Computed values

## In2S4Te (I4/m)
GGA-PBEsol results
elastic stiffness c33: 84.70 GPa
elastic stiffness c44: 8.06 GPa
Hill-averaged Poisson ratio: 0.210
polycrystalline longitudinal elastic wave velocity v_l: 2.964 km s⁻¹
transverse wave speed c_T in a polycrystalline solid: 1.796 km s⁻¹
θ_D from elastic constants: 201.1 K

## hcp Y
vdW-DF-cx results
elastic stiffness c33: 84.9 GPa
elastic stiffness c44: 26.5 GPa
experiment: C33 = 76.9 GPa (hexagonal, single crystal, 298 K, adiabatic), C44 = 25.13 GPa (α, hcp, single crystal, 300 K, adiabatic)

## Ag2AsS4Zn (I-42m)
GGA-PBEsol results
elastic stiffness c33: 86.17 GPa
elastic stiffness c44: 17.72 GPa
Hill-averaged Poisson ratio: 0.441
polycrystalline longitudinal elastic wave velocity v_l: 4.097 km s⁻¹
transverse wave speed c_T in a polycrystalline solid: 1.333 km s⁻¹
θ_D from elastic constants: 162.3 K

## CaPt2Ti2 (I4/mmm)
GGA-PBEsol results
elastic stiffness c33: 172.9 GPa
elastic stiffness c44: 38.91 GPa
Hill-averaged Poisson ratio: 0.346
polycrystalline longitudinal elastic wave velocity v_l: 4.523 km s⁻¹
transverse wave speed c_T in a polycrystalline solid: 2.193 km s⁻¹
θ_D from elastic constants: 271.8 K